{"formula": "monoclinic Ag2In6Sn", "sg": "C2/m, #12", "case": "Sn-119 Moessbauer spectrometry", "xc": "DFT (r2SCAN)", "δIS (Sn, rel. to CaSnO3 or SnO2) [mm/s]": 2.38, "quadrupole splitting ΔEQ of Sn [mm/s]": -0.84, "principal component of the electric field gradient at the tin site [×10²¹ V/m²]": 10.0, "ηQ(Sn)": 0.33}